Calculated properties

1. AlCl7RbSb (Cc): GGA-PBE ρ 2.08 g/cm³, decomposition energy ΔEd (compound minus competing phases) 9 meV/atom, energy of cohesion 3.15 eV atom⁻¹
2. AgFeCrF7 (silver iron chromium fluoride) (Cc): r2SCAN+U ρ 4.52 g/cm³, decomposition energy ΔEd (compound minus competing phases) 12 meV/atom
3. Ca2ScAsO6 (R-3): r²SCAN ρ 4.38 g/cm³, decomposition energy ΔEd (compound minus competing phases) 46 meV/atom, energy of cohesion 5.68 eV atom⁻¹
4. Pt2Mo-type Ni2V (Immm): r²SCAN ρ 8.39 g/cm³, decomposition energy ΔEd (compound minus competing phases) -10 meV/atom, energy of cohesion 4.88 eV atom⁻¹, DOS at EF 0.82 per eV per atom
5. Zr3Nb2Sn3B (zirconium niobium tin boride) (P63/mcm): r²SCAN ρ 7.96 g/cm³, decomposition energy ΔEd (compound minus competing phases) -31 meV/atom, energy of cohesion 5.75 eV atom⁻¹, DOS at EF 0.37 per eV per atom
6. sudburyite (PdSb) (P63/mmc): GGA-PBEsol ρ 9.398 g/cm³, ⟨dNN⟩ 2.740 Å, cell length a 4.087 Å, lattice constant c 5.573 Å, average of the 8 shortest interatomic distances from the Pd site 2.752 Å [observed: density 9.37 g/cm³ (sudburyite), a = 4.078, c = 5.593 Å (NiAs type, 298 K)]
7. TiReB (Cmcm): GGA-PBE ρ 11.46 g/cm³, energy of cohesion 7.16 eV atom⁻¹, DOS at EF 0.32 per eV per atom
8. Hg4STe3 (P-43m): GGA-PBEsol ρ 7.847 g/cm³, ⟨dNN⟩ 2.680 Å, cell length a 6.363 Å, average bond length from Te to its 4 closest atoms 2.810 Å, average bond length from S to its 4 closest atoms 2.602 Å
9. IrPTe (P213): GGA-PBE ρ 10.31 g/cm³, decomposition energy ΔEd (compound minus competing phases) 13 meV/atom, energy of cohesion 4.91 eV atom⁻¹
10. Ga3As2SCl (Pmn21): vdW-DF3-opt2 ρ 4.21 g/cm³
11. PbNbSe2 (lead niobium selenide) (P-6m2): r²SCAN ρ 7.72 g/cm³, decomposition energy ΔEd (compound minus competing phases) -12 meV/atom, energy of cohesion 4.41 eV atom⁻¹, DOS at EF 0.46 per eV per atom
12. RbRh2Sb2 (rubidium rhodium antimonide) (I4/mmm): r²SCAN ρ 6.70 g/cm³, decomposition energy ΔEd (compound minus competing phases) -69 meV/atom, energy of cohesion 3.90 eV atom⁻¹, DOS at EF 0.32 per eV per atom